Computed values

Formula  Space group  Theory  Remark  Result
Bi2Te3  C2  rev-vdW-DF2  -  unit cell volume 358.2 Å³; number of formula units Z 2
PuIn3  No. 221  LDA  not the ground state  cell volume V (Z = 1) 92.56 Å³
ZnGa2SnN4  Pmm2  PBEsol  -  unit cell volume 99.28 Å³; number of formula units Z 1; volume per atom 12.41 Å³
AlB2-type HfB2  No. 191  LDA  -  conventional cell volume 28.40 Å³; number of formula units Z 1; volume per atom 9.468 Å³
ScInPo2  P-3m1  PET-MAD-S 1.6 (machine-learned potential)  -  conventional cell volume (4 atoms) 135.0 Å³; volume per atom 33.75 Å³
Ca2ScPd4Ge3  P-4m2  SCAN+rVV10  -  unit-cell volume 189.0 Å³; number of atoms in the cell 10
Zr2WAlN4  No. 8  PET-OMAD-S (machine-learned potential)  -  cell volume V 174.7 Å³; number of formula units Z 2
Lu2HfSnS6  No. 26  r2SCAN+rVV10  -  cell volume V (20 atoms) 456.2 Å³
rhombohedral CrCl3  No. 148  r2SCAN+U+rVV10  -  unit-cell volume (hexagonal axes, Z = 6) 533.0 Å³; volume per atom 22.21 Å³
HfAgGa2  No. 123  r2SCAN  -  unit-cell volume 68.64 Å³; number of atoms in the cell 4; volume per atom 17.16 Å³
KNaSb2O4  No. 5  MACE-MPA-0 (machine-learned potential)  -  volume of the unit cell 304.6 Å³; number of atoms in the cell 16
CuScS2  No. 122  PET-OMAD-S+D3(BJ) (machine-learned potential)  -  unit-cell volume 313.6 Å³; number of atoms in the cell 16; volume per atom 19.60 Å³
Fe2CoPd  No. 225  r2SCAN  -  unit cell volume (Z = 4) 205.1 Å³
ZrNb2N3  No. 71  PET-OMat-S (machine-learned potential)  -  cell volume (12 atoms) 137.2 Å³; volume per atom 11.43 Å³
CsAlS2  No. 15  r2SCAN  -  volume of the unit cell 501.3 Å³; number of atoms in the cell 16
KHf2N3  No. 164  PBEsol  -  unit cell volume (6 atoms) 81.35 Å³
zavaritskite (BiOF)  No. 129  r2SCAN  -  unit-cell volume 87.06 Å³; number of formula units Z 2
ScGaAl2O6  No. 33  r2SCAN  -  unit cell volume 402.4 Å³; number of atoms in the cell 40
K3OCl  No. 62  r2SCAN+rVV10  -  unit cell volume (Z = 4) 522.8 Å³
Hf3Se2  No. 194  vdW-DF-cx  -  unit cell volume 198.2 Å³; number of atoms in the cell 10
Zr4PdAg  No. 65  HSE06  -  unit cell volume 248.1 Å³; number of atoms in the cell 12
Zr2TiO6  No. 164  SevenNet-l3i5+D3(BJ) (machine-learned potential)  -  cell volume 95.03 Å³; number of formula units Z 1
EuAgAs  P63/mmc  PBEsol  -  cell volume 133.5 Å³; number of atoms in the cell 6
Mg(NH3)2Cl2  No. 74  r2SCAN+rVV10  -  unit cell volume 484.0 Å³; number of formula units Z 4
Sn3GeO8  No. 148  MS2  -  volume of the conventional unit cell (hexagonal axes) 377.3 Å³; number of formula units Z 3
ordered In0.5Al0.5Ni  No. 123  SevenNet-l3i5 (machine-learned potential)  -  cell volume V 55.92 Å³; number of atoms in the cell 4
Pb4SnSeTe4  No. 160  PET-OMat-S (machine-learned potential)  -  unit cell volume (hexagonal axes) 1018 Å³; number of atoms in the cell 30; volume per atom 33.93 Å³
ordered ZrSe0.5S0.5  No. 74  r2SCAN  -  conventional cell volume (16 atoms) 311.0 Å³
CaGeN2  No. 29  r2SCAN  -  unit cell volume (16 atoms) 216.5 Å³
Mg8S6TeSe  No. 6  PBEsol  -  volume of the conventional unit cell 385.6 Å³; number of formula units Z 1
Hf3TiN5  No. 2  r2SCAN  -  unit cell volume (18 atoms) 218.0 Å³; volume per atom 12.11 Å³
Co3Si  P63/mmc  PET-OMat-S (machine-learned potential)  -  unit cell volume 84.98 Å³; number of formula units Z 2